First-principles data

crystal & space group & theory & result \\
\hline
Fe$_{3}$CoB$_{4}$ & No. 20 & PET-OMat-S (machine-learned potential) & volume of the unit cell 254.1 Å³; number of formula units Z 4 \\
rhombohedral Ni$_{3}$S$_{2}$ & - & OFR2 & volume of the unit cell (hexagonal axes, 15 atoms) 195.0 Å³ \\
Ni2In-type MnNiGa & - & DFT (PBE) & volume of the unit cell 76.56 Å³; number of formula units Z 2 \\
SrBaCu2As2 & P-3m1 & BEEF-vdW & volume of the unit cell 147.7 Å³; number of atoms in the cell 6 \\
Zn$_{6}$SSe$_{5}$ & No. 8 & DFT (PBE) & volume of the unit cell (24 atoms) 552.3 Å³ \\
Ge$_{2}$SSe$_{2}$Te & No. 156 & r²SCAN+rVV10 & volume of the unit cell (6 atoms) 139.6 Å³ \\
Ru$_{3}$Pd & No. 194 & r2SCAN meta-GGA & volume of the unit cell 110.3 Å³; number of formula units Z 2 \\
GeSiO$_{4}$ & No. 216 & DFT (PBEsol) & volume of the unit cell 451.9 Å³; number of formula units Z 4 \\
In$_{4}$SbBi$_{3}$ & No. 215 & AM05 & volume of the unit cell (8 atoms) 304.0 Å³ \\
Zn$_{7}$TlInGe$_{7}$As$_{16}$ & No. 1 & HSE06 hybrid DFT & volume of the unit cell 753.0 Å³; number of formula units Z 1 \\
YIrC & No. 131 & r²SCAN+rVV10 & volume of the unit cell (6 atoms) 97.86 Å³ \\
LaPd2Ge2 & I4/mmm & DFT (PBEsol) & volume of the unit cell 189.5 Å³; number of atoms in the cell 10 \\